DFT results

According to r2SCAN, KTl3C4O12 in R32 has an ε2 at 0.5 eV excluding the intraband (Drude) term of 3.1, an ε2 at 0.75 eV excluding the intraband (Drude) term of 3.6, an ε2 at 1 eV excluding the intraband (Drude) term of 4.4, an ε2 at 1.25 eV excluding the intraband (Drude) term of 0.77, an ε2 at 1.5 eV excluding the intraband (Drude) term of 0.07 and an ε2 at 2 eV excluding the intraband (Drude) term of 1.6.

According to r2SCAN + SOC, Ti4Pd3CaO12 in Im-3 (remark: The undoped crystal's own electrons and holes change the coefficient by 10 μV/K or more up to 10¹⁹ per cm³ at 600 K and up to 10²⁰ at 900 K, and the second set's often at heavier doping and lower temperature too. Those values, of which some even have their sign reversed, hang on the gap, and on giving electrons and holes the same relaxation time. r2SCAN usually makes a gap too narrow. HSE06 gives these bands a gap of 2.12 eV; The holes are so heavy that they may hop rather than move in bands, which the calculation assumes) has a Seebeck coefficient S (undoped, DOS scattering, 600 K) of -626 μV/K and a Seebeck coefficient S (undoped, DOS scattering, 900 K) of -451 μV/K.

At the r2SCAN+U level, GaNiAtO6 in P-31c shows a paramagnetic Curie–Weiss temperature of -30 K.

According to r2SCAN, the Mössbauer hyperfine parameters of 237Np in Np2CuLi3Se6 in C2/m has a Np isomer shift δ (vs. NpAl2) of 0.00 mm/s.

According to r2SCAN+rVV10, Sc7As2Te2 in Imm2 has an atomic volume of 21.9 Å³ per atom.

According to r2SCAN, the (10-10) surface of NiRh3Ga2 in P-3m1 (ending in RhGa over NiRh) has a surface energy of 2.13 J/m^2.

At the r2SCAN level, RaHfB2O6 in R-3c shows a zz component of the B electric-field-gradient tensor in its principal axis system of 2.71 ×10²¹ V/m², a ηQ(B) of 0.00, an absolute value of the nuclear quadrupole coupling constant of boron of 2.66 MHz, a B NQR frequency ν_NQR (highest line) of 1.33 MHz, a zz component of the O electric-field-gradient tensor in its principal axis system of -5.70 ×10²¹ V/m² and a ηQ(O) of 0.92.

At the r2SCAN level, Cu3TeS3Cl in R3m shows an electronic band gap at the r2SCAN level without SOC of 1.04 eV.

According to r2SCAN+U+rVV10, Fe2TlNaI8 in C2/m has an energy above hull (E_hull) of 89 meV per atom, a ρ of 4.50 g/cm3 and a ΔHf (incl. SOC) of -0.477 eV atom⁻¹.

According to r2SCAN+rVV10, Nd4O4Se3 in Amm2 has a shear modulus of 33 GPa and a modulus of elasticity in tension of 89 GPa.

According to HSE06, MgMoO4·H2O in P-1 has a calculated energy gap of 5.70 eV.

At the r2SCAN+U level, VRu2O4F2 in Pc shows a magnetic moment of 0.22 μB/atom.